Simulation summary

tetragonal Li6Eu2P5 (lithium europium phosphide) (space group I4/mmm, No. 139) was studied in r2SCAN meta-GGA, where its magnetic moment equals 1.01 μ_B/atom.